Computed values

formula; symmetry; case; theory; remark; result
Hf3Nb4N7; C2/m, #12; -; HISS; -; D(E) averaged from about 0.4 eV below to about 0.4 eV above EF 0.131 states/eV per atom
SnTe2 (tin ditelluride); Pa-3, #205; initial structure: pyrite; TASK; doubtful; D(E) averaged from about 0.4 eV below to about 0.4 eV above EF 0.486 states/eV per atom
Sn5Pb4Si3; P3m1, #156; under 0.5 GPa; HSE06; -; D(E) averaged from about 0.4 eV below to about 0.4 eV above EF 0.128 states/eV per atom
Ta2Mn2FeAl; Cmcm, #63; -; HISS; -; "D(E) averaged from about 0.4 eV below to about 0.4 eV above EF 0.443 states/eV per atom; spin polarization near EF 15.64 %; highest spin magnetic moment among all atomic sites 3.345 Bohr magnetons"